Simulation summary

[r2SCANh] Li3In17N18 in Cm: volume of the conventional unit cell (76 atoms) = 1113 Å³
[MACE-MPA-0 (machine-learned potential)] PbSn4Se5 in I4/mmm: volume of the conventional unit cell = 563.5 Å³, number of formula units Z = 2
[DFT (PBEsol)] AgBiPCl in Pmn21: volume of the conventional unit cell (Z = 2) = 185.6 Å³
[r2SCAN meta-GGA] BaIrO3 (barium iridate) in Pnma: volume of the conventional unit cell = 296.8 Å³, number of atoms in the cell = 20, volume per atom = 14.84 Å³
[r2SCAN meta-GGA] Heusler LiIrGa2: volume of the conventional unit cell = 219.2 Å³, number of atoms in the cell = 16
[r2SCAN+rVV10] RbUOS2 in P21/m: volume of the conventional unit cell = 265.4 Å³, number of formula units Z = 2
[DFT (PBEsol)] Ti2CN in R3m: volume of the conventional unit cell (hexagonal axes) = 146.9 Å³, number of atoms in the cell = 12
[r2SCAN meta-GGA] Ag (silver): volume of the conventional unit cell = 69.26 Å³, number of atoms in the cell = 4
[HSE06 hybrid DFT] Ag3NbSe2S2 in F-43m: volume of the conventional unit cell (64 atoms) = 1904 Å³
[r2SCAN meta-GGA] NiGe2 (nickel digermanide) in Pnnm: volume of the conventional unit cell (6 atoms) = 91.86 Å³
[r2SCAN meta-GGA] Mg2SeS in R-3m: volume of the conventional unit cell (hexagonal axes) = 228.2 Å³, number of atoms in the cell = 12
[PET-OMat-S+D3(BJ) (machine-learned potential)] C20H10N4S2 in P-1: volume of the conventional unit cell (36 atoms) = 391.6 Å³
[MACE-MPA-0 (machine-learned potential)] Ta2WC3 in Immm: volume of the conventional unit cell = 131.8 Å³, number of atoms in the cell = 12, volume per atom = 10.98 Å³
[HSE06 hybrid DFT] MnP-type PdGe in Pnma: volume of the conventional unit cell = 128.0 Å³, number of atoms in the cell = 8, volume per atom = 16.00 Å³
[r2SCAN+rVV10] CuMnO2 in C2/m: volume of the conventional unit cell = 90.32 Å³, number of atoms in the cell = 8, volume per atom = 11.29 Å³
[SevenNet-0 (machine-learned potential)] K3NaW2O6 in P-3: volume of the conventional unit cell = 252.7 Å³, number of formula units Z = 1